NaCeNiS3 in Cmcm | r2SCAN | formation energy relative to the convex hull: 84 meV per atom | atomisation energy per atom: 4.57 eV per atom | N(E_F): 0.44 per eV per atom | bare Sommerfeld coefficient: 6.18 mJ/(mol K²) | D_calc: 4.02 g cm⁻³
AgF₉K₃Na₂ in C2/m | r2SCAN | formation energy relative to the convex hull: 37 meV per atom | atomisation energy per atom: 3.38 eV per atom | N(E_F): 0.49 per eV per atom | bare Sommerfeld coefficient: 17.5 mJ/(mol K²) | D_calc: 3.19 g cm⁻³
AuNb₅Pd₄ in P4/mmm | r2SCAN | formation energy relative to the convex hull: 49 meV per atom | atomisation energy per atom: 5.47 eV per atom | N(E_F): 0.72 per eV per atom | bare Sommerfeld coefficient: 16.9 mJ/(mol K²) | D_calc: 11.06 g cm⁻³ | formation energy per atom including spin-orbit coupling: -0.280 eV per atom
IrLaMgZn₂ in Imm2 | r2SCAN | formation energy relative to the convex hull: 54 meV per atom | atomisation energy per atom: 3.60 eV per atom | N(E_F): 0.43 per eV per atom | bare Sommerfeld coefficient: 5.05 mJ/(mol K²) | D_calc: 8.01 g cm⁻³ | formation energy per atom including spin-orbit coupling: -0.442 eV per atom
Ag₂AlAu₂ in Cmc2₁ | r2SCAN | formation energy relative to the convex hull: 65 meV per atom | atomisation energy per atom: 3.38 eV per atom | N(E_F): 0.28 per eV per atom | bare Sommerfeld coefficient: 3.35 mJ/(mol K²) | D_calc: 12.19 g cm⁻³ | formation energy per atom including spin-orbit coupling: -0.149 eV per atom
Os₃Th₇ in P6₃mc | r2SCAN | formation energy relative to the convex hull: 0.0 meV per atom | atomisation energy per atom: 6.94 eV per atom | N(E_F): 0.93 per eV per atom | bare Sommerfeld coefficient: 21.8 mJ/(mol K²) | D_calc: 13.22 g cm⁻³ | formation energy per atom including spin-orbit coupling: -0.352 eV per atom
P₂PdSc₆Se₃ in C2/m | r2SCAN | formation energy relative to the convex hull: 77 meV per atom | atomisation energy per atom: 5.17 eV per atom | N(E_F): 0.51 per eV per atom | bare Sommerfeld coefficient: 14.4 mJ/(mol K²) | D_calc: 4.71 g cm⁻³
AuIn₂Rh in P4/mmm | r2SCAN | formation energy relative to the convex hull: 104 meV per atom | atomisation energy per atom: 3.71 eV per atom | N(E_F): 0.47 per eV per atom | bare Sommerfeld coefficient: 4.44 mJ/(mol K²) | D_calc: 12.15 g cm⁻³ | formation energy per atom including spin-orbit coupling: -0.293 eV per atom
F₁₂Mg₃NaRb₄ in Im3̄m | r2SCAN | formation energy relative to the convex hull: 25 meV per atom | atomisation energy per atom: 4.22 eV per atom | N(E_F): 0.66 per eV per atom | bare Sommerfeld coefficient: 31.0 mJ/(mol K²) | D_calc: 3.88 g cm⁻³
Mo₂NbW in F4̄3m | r2SCAN | formation energy relative to the convex hull: 41 meV per atom | atomisation energy per atom: 6.48 eV per atom | N(E_F): 0.47 per eV per atom | bare Sommerfeld coefficient: 4.48 mJ/(mol K²) | D_calc: 12.01 g cm⁻³ | formation energy per atom including spin-orbit coupling: -0.059 eV per atom
AgRhTi₄ in P4/mmm | r2SCAN | formation energy relative to the convex hull: 13 meV per atom | atomisation energy per atom: 4.85 eV per atom | N(E_F): 0.54 per eV per atom | bare Sommerfeld coefficient: 7.62 mJ/(mol K²) | D_calc: 6.86 g cm⁻³
CoNi2ZnN in P4/mmm | r2SCAN | formation energy relative to the convex hull: 0.0 meV per atom | atomisation energy per atom: 4.20 eV per atom | N(E_F): 0.35 per eV per atom | bare Sommerfeld coefficient: 4.15 mJ/(mol K²) | D_calc: 8.19 g cm⁻³
Ag₂Au₅Pd₅ in C2/m | r2SCAN | formation energy relative to the convex hull: 10 meV per atom | atomisation energy per atom: 3.72 eV per atom | N(E_F): 0.39 per eV per atom | bare Sommerfeld coefficient: 11.2 mJ/(mol K²) | D_calc: 14.68 g cm⁻³ | formation energy per atom including spin-orbit coupling: -0.112 eV per atom
ReSc₂Si₂ in P4/mbm | r2SCAN | formation energy relative to the convex hull: 6 meV per atom | atomisation energy per atom: 5.75 eV per atom | N(E_F): 0.39 per eV per atom | bare Sommerfeld coefficient: 4.55 mJ/(mol K²) | D_calc: 6.68 g cm⁻³ | formation energy per atom including spin-orbit coupling: -0.748 eV per atom
ZrNiAuAl in P-6m2 | r2SCAN | formation energy relative to the convex hull: 43 meV per atom | atomisation energy per atom: 4.97 eV per atom | N(E_F): 0.52 per eV per atom | bare Sommerfeld coefficient: 4.88 mJ/(mol K²) | D_calc: 9.44 g cm⁻³ | formation energy per atom including spin-orbit coupling: -0.655 eV per atom
CuP₂Sc₆ in P6̄2m | r2SCAN | formation energy relative to the convex hull: 59 meV per atom | atomisation energy per atom: 4.67 eV per atom | N(E_F): 0.55 per eV per atom | bare Sommerfeld coefficient: 11.61 mJ/(mol K²) | D_calc: 3.80 g cm⁻³